DFT (r2SCAN) run on rorisite (calcium chlorofluoride) (space group P4/nmm, No. 129) finished: total magnetic moment = 0.00 μB per formula unit
DFT (r2SCAN) run on B2 Ce1 Os2 (space group I4/mmm, No. 139) finished: net moment per formula unit = 0.00 μB
DFT (r2SCAN) run on In5 Mg3 Ru2 (space group Cm, No. 8) finished: magnetic moment per formula unit = 0.00 μB
r2SCAN+rVV10 run on K1 La1 O6 Ti2 (space group I-42m, No. 121) finished: total magnetic moment = 0.00 μB per formula unit